Q: What does r²SCAN+rVV10 give for Fr2CdSnPo4 (Fddd)?
A: The calculated density is 6.77 g cm⁻³.

Q: What does r²SCAN give for Li3ScCl6 (C2/m)?
A: The net magnetization is 0.00 μ_B/atom.

Task: estimate the PBEsol result for Ni3Ti2S2 (R-3m).
Answer: bulk modulus B0 149 GPa

Q: What does SevenNet-l3i5+D3(BJ) (machine-learned potential) give for AgBiO2 (R-3m)?
A: The average volume per atom is 18.5 Å3/atom.